Calculated properties

Mg2Pb3Se3TeS (Imm2); HSE06 hybrid DFT (remark: doubtful: it includes the strain energy of another functional's geometry); ΔE_mix vs. Imm2 Mg2Pb3Se3Te2 and Imm2 Mg2Pb3Se3S2: 9.393 meV/atom
MnReFe4Al6 (C2/m); MS0; electronic density of states near the Fermi level (within about 0.4 eV): 0.541 states/eV per atom; spin polarization near the Fermi level: -15.65 %; largest local magnetic moment (spin contribution): 2.727 μ_B
NaCuHgSnSe4 (I-4), -2.4% biaxial strain in the (110) plane; SevenNet-0 (machine-learned potential); lowest optical phonon frequency at Γ (imaginary shown as negative): 27.98 1/cm
MgBH5 (C2/c); SevenNet-l3i5 (machine-learned potential); cell volume per atom: 9.6 A^3/atom
Sr2Pd2Ga (Immm); r2SCAN meta-GGA; hyperbolic bandwidth: 0.00 eV; average interband ε₂ between 800 and 2500 nm: 35
ScAgO2 (P63/mmc), at 12 GPa; DFT (PBEsol); lowest optical phonon frequency at Γ (imaginary shown as negative): -26.89 1/cm
Ca2AgSi3 (Fmmm); r2SCAN meta-GGA; ħω_ph at 50% of cumulative ρ(77 K): 16 meV
Cu(NO3)2 (R-3), (11-23) surface; r2SCAN+U+rVV10 (remark: perhaps lowered by a distortion); E_surf: 0.42 J/m^2
Fe6Ge2B (P-62m); r2SCAN meta-GGA; max. atomic moment: 2.51 μ_B; volume magnetization μ0M: 1.56 T; Fermi-level spin polarization magnitude: 72 %; FM stabilisation energy against the most favourable competing order: 38 meV per magnetic atom
Ni3RhCu2 (C2/c); r2SCAN with spin–orbit coupling; spin contribution to the magnetization: 0.40 T
Pd7Ag (Fm-3m); HSE06 hybrid DFT; bulk elastic modulus: 160 GPa
DyRuSi (Pnma); r2SCAN meta-GGA; mean atoms-in-molecules (AIM) basin volume for Dy: 15.8 Å^3; mean atoms-in-molecules (AIM) basin volume for Ru: 20.8 Å^3; mean atoms-in-molecules (AIM) basin volume for Si: 16.6 Å^3
ZnBeTe2 (I-42d), at 600 K; r2SCAN+rVV10; κL along a: 7.5 W/m-K; phonon thermal conductivity along b: 7.5 W/m-K; LTC along the c-axis: 7.0 W/m-K
niobium (Nb) (Fddd); optB88-vdW; lowest optical phonon frequency at Γ (imaginary shown as negative): 24.29 1/cm
tetragonal MgGeAs2(110)/tetragonal AgAlSe2(110) heterointerface; r2SCAN+rVV10 with HSE06 band edges (remark: not checked against measurements); VBO (MgGeAs2 relative to AgAlSe2): 0.79 eV; CBO (MgGeAs2 relative to AgAlSe2): -0.01 eV
Sn2SiGe3 (P3m1); optB88-vdW; lowest optical phonon frequency at Γ (imaginary shown as negative): 41.22 1/cm